When n-type conduction in orthorhombic PtF4 [No. 43] is calculated with HSE06+SOC (remark: The electrons are so heavy that they may hop rather than move in bands, which the calculation assumes), the peak τ-scaled power factor σS²/τ at 300 K is 17 ×10¹⁰ W/(m K² s), the peak τ-scaled power factor σS²/τ at 600 K is 21 ×10¹⁰ W/(m K² s) and the peak τ-scaled power factor σS²/τ at 900 K is 20 ×10¹⁰ W/(m K² s). When holes in Hf7TiO16 [P1] is calculated with HSE06+SOC, the peak τ-scaled power factor σS²/τ at 300 K is 12 ×10¹⁰ W/(m K² s), the peak τ-scaled power factor σS²/τ at 600 K is 24 ×10¹⁰ W/(m K² s) and the peak τ-scaled power factor σS²/τ at 900 K is 27 ×10¹⁰ W/(m K² s). We ran HSE06+SOC on electrons in Sr6Se5S [C2/m] and found that its peak τ-scaled power factor σS²/τ at 300 K is 10 ×10¹⁰ W/(m K² s), its peak τ-scaled power factor σS²/τ at 600 K is 28 ×10¹⁰ W/(m K² s) and its peak τ-scaled power factor σS²/τ at 900 K is 47 ×10¹⁰ W/(m K² s). When mobile holes (h⁺) in tetragonal AgIn2AsTe2 [No. 119] is calculated with HSE06+SOC, the peak τ-scaled power factor σS²/τ at 300 K is 6.1 ×10¹⁰ W/(m K² s), the peak τ-scaled power factor σS²/τ at 600 K is 22 ×10¹⁰ W/(m K² s) and the peak τ-scaled power factor σS²/τ at 900 K is 40 ×10¹⁰ W/(m K² s).